First-principles data

titanium molybdenum nitride (TiMoN₂) (Pmm2)
functional: DFT-PBEsol
cell volume V: 38.34 Å³
number of atoms in the cell: 4